DFT results

compound & space group & theory & Abbe's number & variation of the optical absorption onset with polarisation [eV] & electronic contribution to the relative permittivity at the independent-particle level & photovoltaic efficiency limit for an absorber thickness of 500 nm [%] & absorption coefficient at 589 nm [per μm] \\
\hline
scheelite-type CaMoO4 & I41/a & r2SCAN with independent particles and HSE06's gap & 31.2 & 0.16 & 4.10 & 0.0 & 0.00 \\